Compound	Space group	Functional	Result
indium aluminum arsenide (InAl5As6)	C222	PBEsol	cell volume V (24 atoms) 568.8 Å³
Nb-Cr compound Nb5Cr3	P4/mmm	PET-OMat-S (machine-learned potential)	cell volume V (Z = 1) 126.4 Å³
B1 lithium chloride	-	PBEsol	cell volume V (8 atoms) 129.9 Å³
Au3Sn2Sb2	Cm	PET-OMat-S (machine-learned potential)	cell volume V (14 atoms) 342.4 Å³
yttrium hafnium nitride (YHfN2)	R-3m	r2SCAN	cell volume V (hexagonal axes, Z = 3) 153.8 Å³
V-Ru-Cr-Pt compound VRuCrPt	Pmmm	r2SCAN	cell volume V (4 atoms) 53.26 Å³; volume per atom 13.32 Å³
SiSn	P3m1	SevenNet-0 (machine-learned potential)	cell volume V 325.9 Å³; number of formula units Z 6
KInOSe	Pmm2	PBEsol	cell volume V 102.2 Å³; number of atoms in the cell 4
InGa3Al2N6	Cm	PBEsol	cell volume V 280.5 Å³; number of atoms in the cell 24
In5GaP2Sb4	Cm	N12	cell volume V 724.7 Å³; number of formula units Z 2
Bi4Se4I3Br	Pm	rev-vdW-DF2	cell volume V (12 atoms) 400.5 Å³
zirconium molybdenum sulfide (ZrMo2S6)	Cm	GFN1-xTB (tight binding)	cell volume V 339.7 Å³; number of formula units Z 2
CuAgCdGeTe4	C2	r2SCAN	cell volume V 483.4 Å³; number of atoms in the cell 16; volume per atom 30.21 Å³
Mg-In-Ga compound Mg8InGa2	P-1	r2SCAN	cell volume V (11 atoms) 231.2 Å³
hexagonal zinc selenide	-	LDA	cell volume V (4 atoms) 86.71 Å³; volume per atom 21.68 Å³
H2PbCr2As2O10	C2/m	PBE	cell volume V (Z = 2) 401.7 Å³
lutetium indium nitride (LuInN2)	P3m1	LDA	cell volume V (4 atoms) 61.55 Å³; volume per atom 15.39 Å³
scandium gallium aluminum nitride (Sc4GaAlN2)	P-6m2	r2SCAN	cell volume V 127.4 Å³; number of atoms in the cell 8
Cr-Mn compound CrMn	Fd-3m	r2SCAN	cell volume V 226.4 Å³; number of formula units Z 8
cesium magnesium chloride	P6_3/mmc	PBEsol	cell volume V (Z = 2) 274.9 Å³; volume per atom 27.49 Å³
zirconium tantalum carbide (ZrTaC2)	Pmm2	PBE	cell volume V (Z = 1) 50.32 Å³; volume per atom 12.58 Å³
Hf3TiCN2	I4mm	PBEsol	cell volume V 178.4 Å³; number of atoms in the cell 14
rubidium potassium chloride (RbK3Cl4)	Pm-3m	PET-OMAD-S (machine-learned potential)	cell volume V 253.7 Å³; number of formula units Z 1
antimony oxysulfide	P4/nmm	vdW-DF-cx	cell volume V (Z = 2) 197.9 Å³; volume per atom 19.79 Å³
Ga4AlN3Sb2	R3m	r2SCAN	cell volume V (hexagonal axes, Z = 3) 503.5 Å³
silver copper indium sulfide (AgCuIn2S4)	I-42m	PBEsol	cell volume V (16 atoms) 355.3 Å³; volume per atom 22.21 Å³
Pb2SnSTe2	Imm2	optPBE-vdW	cell volume V 389.6 Å³; number of formula units Z 2
Tm-Ir-Pt compound TmIrPt	Imma	PBE	cell volume V 217.9 Å³; number of formula units Z 4
boron phosphide	P6_3/mmc	r2SCAN	cell volume V 41.29 Å³; number of formula units Z 2; volume per atom 10.32 Å³
calcium lutetium hafnium selenide (CaLu2HfSe6)	C2	r2SCAN	cell volume V 545.0 Å³; number of atoms in the cell 20
WCo2	Fd-3m	EAM (force field)	cell volume V 308.1 Å³; number of formula units Z 8; volume per atom 12.84 Å³
SnGe3O8	P2/m	rigid-ion Morse (force field)	cell volume V 120.0 Å³; number of formula units Z 1